Mg₃Rh in #59 | DFT (r2SCAN) | nearest neighbours (Mg–Mg) 2.80 Å | nearest neighbours (Mg–Rh) 2.81 Å
Ni₂ZrSnO₆ in #146 | r²SCAN+U | nearest neighbours (Sn–O) 2.03 Å | nearest neighbours (Zr–O) 2.04 Å | nearest neighbours (Ni–O) 2.05 Å
Pd₅AlSb in #123 | DFT (r2SCAN) | nearest neighbours (Pd–Al) 2.50 Å | nearest neighbours (Pd–Pd) 2.83 Å | nearest neighbours (Pd–Sb) 2.83 Å
SrCdGeS₄ in #40 | r²SCAN+rVV10 | nearest neighbours (Ge–S) 2.19 Å | nearest neighbours (Cd–S) 2.46 Å | nearest neighbours (Sr–S) 3.02 Å
C₂₈H₂₈N₂O₈ in #2 | r²SCAN+rVV10 | nearest neighbours (H–O) 1.04 Å | nearest neighbours (C–H) 1.08 Å | nearest neighbours (C–O) 1.22 Å | nearest neighbours (C–N) 1.32 Å | nearest neighbours (C–C) 1.39 Å
UO₂(C₂O₄)·3H₂O in #14 | r²SCAN+rVV10 | nearest neighbours (H–O) 0.97 Å | nearest neighbours (C–O) 1.25 Å | nearest neighbours (U–O) 1.77 Å
Zr₂NiCu₃Al₂ in #156 | DFT (r2SCAN) | nearest neighbours (Ni–Al) 2.48 Å | nearest neighbours (Cu–Al) 2.50 Å | nearest neighbours (Zr–Ni) 2.60 Å | nearest neighbours (Zr–Cu) 2.64 Å
AlSeI in #29 | r²SCAN+rVV10 | nearest neighbours (Al–Se) 2.42 Å | nearest neighbours (Al–I) 2.48 Å
Y₃SiN in #63 | DFT (r2SCAN) | nearest neighbours (Y–N) 2.43 Å | nearest neighbours (Y–Si) 2.95 Å
MgHfRh₂ in #123 | DFT (r2SCAN) | nearest neighbours (Hf–Rh) 2.74 Å | nearest neighbours (Mg–Rh) 2.74 Å
Ca₂Ag₃GaSn₄ in #115 | DFT (r2SCAN) | nearest neighbours (Ag–Sn) 2.66 Å | nearest neighbours (Ga–Sn) 2.79 Å | nearest neighbours (Ca–Ag) 3.40 Å
Zr₂Rh₄Ga₃ in #12 | DFT (r2SCAN) | nearest neighbours (Ga–Ga) 2.48 Å | nearest neighbours (Rh–Ga) 2.63 Å | nearest neighbours (Zr–Rh) 2.70 Å